Simulation summary

Crystal, Space group, Theory, Result
K2CuBiCl6, #225, PBE, cell volume (Z = 4) 1145 Å³
ZrMn2Pt9, #123, r2SCAN, volume of the conventional unit cell (12 atoms) 185.0 Å³
LaRhGe3, I4mm, PBE, cell volume (Z = 2) 202.4 Å³
CuAl7, #166, PBE, cell volume V (hexagonal axes) 379.8 Å³; number of atoms in the cell 24
tetragonal Ba2GdTaO6, -, r2SCAN, volume of the unit cell 307.4 Å³; number of atoms in the cell 20; volume per atom 15.37 Å³
ZrNb2Mo2, #63, r2SCAN, conventional cell volume 355.0 Å³; number of formula units Z 4; volume per atom 17.75 Å³
MgPd4Sn2, #166, PET-OMAD-S (machine-learned potential), "volume of the unit cell (hexagonal axes, 21 atoms) 369.9 Å³; volume per atom 17.61 Å³"
BaPtIrSi2, I-4m2, MS0, volume of the unit cell 210.3 Å³; number of atoms in the cell 10; volume per atom 21.03 Å³